[a calculation of effective masses (r²SCAN on HSE06+D3's structure, without spin-orbit coupling)] AlS (aluminum monosulfide) (R-3m, no. 166): separation ΔE between the top valence band and the next lower band at the hole band edge = 1.87 eV